Task: estimate the r2SCAN+rVV10 result for C20H12O5W in P-1.
Answer: energy above hull 365 meV/atom, cohesive energy 5.51 eV/atom, density 2.05 g/cm³ and formation energy with spin-orbit coupling -0.115 eV/atom

Task: estimate the DFT (r2SCAN) result for Fe2Pd8Ge in C2/m.
Answer: volume 14.6 Å³ per atom